DFT results

crystal; symmetry; functional; result
MnAl2I4Br4; C2/m; r2SCAN+U+rVV10; "cell volume V 766.3 Å³; number of formula units Z 2"
Pt2CuGa intermetallic; Pmmm; WC; unit cell volume (Z = 1) 55.85 Å³
cadmium zinc sulfide Cd3ZnS4; P-43m; DFT (r2SCAN); "cell volume 189.6 Å³; number of formula units Z 1"
lithium phosphide LiP5; Pna21; DFT (r2SCAN); "unit cell volume 463.7 Å³; number of formula units Z 4"